formula	space group	theory	result
SmSbTe	P4/nmm, #129	r²SCAN+rVV10	unit-cell volume 173.0 Å³; number of atoms in the cell 6
PbMg2Se2Te	Cmc21, #36	DFT (PBEsol)	volume of the conventional unit cell 743.5 Å³; number of formula units Z 4